Computed values

At the GGA-PBEsol level, Mg4STe3 (space group #156) shows a mean electron mass of 0.22 m_e. According to r²SCAN, LiAgHgCl4 (space group Imma) has a mean electron mass of 0.40 m_e. According to r²SCAN, LaCa2SbO6 (space group #148) has a mean electron mass of 0.58 m_e. According to r²SCAN+rVV10, Sr2SeS (space group P4/mmm) has a mean electron mass of 0.41 m_e.